Computed values

compound	symmetry	functional	m*_DOS (electrons) [m_e]	Nc at 300 K [per cm³]	spacing of the two lowest CBs [eV]	hole eff. mass [m_e]	density-of-states mass md* for holes [m_e]	effective density of states for holes at T = 300 K [per cm³]
Rb2CuCl3	Pnma	r2SCAN+rVV10	0.43	7.1e+18	0.66	7.4	13	1.2e+21